Simulation summary

The (Mg_Hf–Si_Hf) defect complex in ordered Hf0.5Zr0.5O2 (Pc) (chemically ordered alloy) was studied in PBE0 (remark: some electrons of Mg_Hf–Si_Hf(-4) may be the host's own; Mg_Hf–Si_Hf(-4) may not be converged), where its ε(-2/-4) − Ev equals 5.67 eV.